Computed values

At the r²SCAN+rVV10 level, CsCaICl2 [Cmcm] shows a holes' distance to the next band at their edge of 0.12 eV, an electrons' least distance to the next band, among the states near their edge of 0.08 eV, a holes' least distance to the next band, among the states near their edge of 0.00 eV, a distance from the electrons' edge to the other spin's of 0.00 eV, a distance from the holes' edge to the other spin's of 0.00 eV and a mean mass of the heavier carrier of 1.09 mₑ.

According to vdW-DF-cx, a two-dimensional structure of Ge2SSe [P2_1/m] (2L) has a cleavage energy of 0.6 J/m2.

At the r²SCAN level, ThSeS [Pnma] shows a magnetic moment of 0.0 μB/atom.

According to r²SCAN+U, CoBr2 [I-42d] has a largest atomic moment of 2.59 μB, a magnetisation of 0.00 T and a lead of parallel spins over the best other order of -24 meV per magnetic atom. Measurements on CoBr2 (P-3m1) find an ordered moment of 2.86 μB (for Co, 4.2 K).

According to PBE, the CoAgAl4 (11-20) surface [R-3m] (t_film = 6.2 Å) has a work function of 4.4 eV.

At the PBEsol level, TaWMoAs3 [P3m1] (lattice parameters set to TaWMoP3 values) shows a resistivity times mean free path, ρλ (along c) of 10.89 10⁻¹⁶ Ω m².

According to PBE, LuAg4 [I4/m] has a magnetic moment of 0.0 μB/atom.

According to r²SCAN, Zr6CoAl2 [P-62m] has a share of sunlight that a flat surface absorbs of 42 %, a plasmonic quality −ε1/ε2 at 532 nm of 0.00, a reflectance at 532 nm of 50 % and a transmittance of daylight through a film 10 nm thick of 23 %.

At the r²SCAN+D3(BJ) level, berndtite (SnS2) [P-3m1] (ε_biax = -2% in the (0001) plane) shows an electron effective mass of 0.42 m_e.

According to r²SCAN, Li2CuTaO4 [C2/c] (element: O) has a mean screening shift of O 1s of 1.55 eV.

At the r²SCAN+U level, Ba3MnO5 [I4/mcm] shows a volume of 17 Å³/atom.

According to the Bethe-Salpeter equation (on r²SCAN's bands), PbUO2F4 [C2/m] has a binding energy of the lowest singlet exciton by the Bethe-Salpeter equation of 2.202 eV, a height of the first bright exciton above the lowest singlet of 1192 meV and a height of the lowest singlet exciton above the lowest triplet of 769.8 meV.

At the AM05 level, NbMoCSi [P3m1] shows a density of states within about 0.2 eV of the Fermi level of 0.685 states/eV per atom, a mean Fermi velocity of 2.780 10⁵ m/s, a Drude plasma energy (mean over directions) of 3.668 eV, a Drude plasma energy (in the basal plane) of 3.594 eV, a Drude plasma energy (along c) of 3.811 eV and a resistivity times mean free path, ρλ (mean over directions) of 11.93 10⁻¹⁶ Ω m².

According to r²SCAN, RbAg3S2 [P-3m1] has a density of 4.52 g/cm³, an energy above competing phases of 2 meV/atom and a cohesive energy of 3.04 eV/atom.

According to PET-OMAD-S (machine-learned potential), rock-salt NbC [Fm-3m] (uniaxial ε_[110] = +2.4%, ε_⊥ = 0) has a lowest optical phonon at the zone centre (negative if imaginary) of 485.7 cm⁻¹.

At the PBE level, wurtzite LiCl (under uniaxial strain of +0.8% in the [0001] direction) shows a lowest optical phonon at the zone centre (negative if imaginary) of 72.91 cm⁻¹ and a mean electronic relative permittivity of 2.454. Measurements on unstrained LiCl (NaCl structure, Fm-3m) find an electronic permittivity of 2.75 (290 K).